Calculations on a (001)-oriented surface of CaPtSi in Pnma (outermost layer Ca, subsurface Pt) with r²SCAN yield an E_vac − E_F of 2.6 eV. With GGA-PBEsol, we obtain for a (100)-oriented surface of V8Ni in I4/mmm (8.7 Å film) (remark: doubtful: the cells may be in different spin or electronic states, so their differences needn't come from the stated change) an E_vac − E_F of 3.9 eV. Calculations on the (10-10) surface of Be2Ru in P63/mmc (7.5 Å film) with r2SCAN+SOC yield an E_vac − E_F of 4.6 eV. With r²SCAN, we obtain for a (001)-oriented surface of Pd2As in Cmc2_1 (outermost layer Pd, subsurface As) an E_vac − E_F of 4.8 eV. Calculations on a (11-21)-oriented surface of hexagonal YPdAl in P-62m (outermost layer Al, subsurface Pd) with r²SCAN yield an E_vac − E_F of 4.0 eV.